Computed values

CoBiVO5 (P-1) by r2SCAN (remark: other calculations of this phase find no net moment) -> magnetic moment per formula unit 3.00 μB
Sr5GeP2 (Pna21) by r2SCAN -> magnetic moment per formula unit 0.00 μB
La8Ir4Pd (I4/mcm) by r2SCAN -> magnetic moment per formula unit 0.00 μB
GaSiAsO5 (P21) by r2SCAN+rVV10 -> magnetic moment per formula unit 0.00 μB
YRu2 (Fd-3m) by r2SCAN -> magnetic moment per formula unit 0.32 μB
BePdO2 (P4_2/mmc) by r2SCAN -> magnetic moment per formula unit 0.00 μB
CuMnCrSe4 (Imma) by r2SCAN -> magnetic moment per formula unit 6.05 μB
FeAs (I4_1md) by r2SCAN (remark: another spin order may be lower) -> magnetic moment per formula unit 2.34 μB
TmNiSn (Pnma) by r2SCAN (remark: 4f moments left out) -> magnetic moment per formula unit 0.00 μB
CsTl2LuF6 (Pc) by PBE -> magnetic moment per formula unit 0.00 μB
Y2GeS (I4_1/amd) by r2SCAN -> magnetic moment per formula unit 0.00 μB
Pb(OH)2 (P2_1) by r2SCAN+rVV10 -> magnetic moment per formula unit 0.00 μB
CuHgF5 (C2/m) by MS1 (remark: other calculations of this phase find no net moment) -> magnetic moment per formula unit 1.74 μB
CaScSiO4F (P2_12_12_1) by r2SCAN -> magnetic moment per formula unit 0.00 μB
Ce2HfO6 (I4/mmm) by r2SCAN+rVV10 -> magnetic moment per formula unit 0.00 μB
NaLiHg2 (Cmcm) by r2SCAN -> magnetic moment per formula unit 0.00 μB